Q: What does DFT (PBEsol) give for ordered Mg₀.₈Cd₀.₂O (C2/m) (remark: without LO-TO splitting)?
A: The top zone-centre optical mode is 577 cm-1.

Q: What does r2SCAN meta-GGA give for Sn₄Si₃C (P3m1) (+2.25% biaxial strain in the (0001) plane) (remark: without LO-TO splitting)?
A: The top zone-centre optical mode is 534 cm-1.